Task: estimate the DFT-PBEsol result for Pt2Co3Fe3 (space group Pmm2).
Answer: density 12.39 g/cm³, mean distance to the nearest neighbour 2.367 Å, lattice constant a 4.607 Å, lattice constant b 4.631 Å, lattice constant c 4.612 Å and mean distance from the Fe site to its 14 nearest neighbours 2.683 Å

Task: estimate the DFT-r2SCAN result for Co4Ge (space group R-3m).
Answer: density 9.05 g/cm³, cohesive energy 4.53 eV/atom and states at Fermi level 0.78 per eV per atom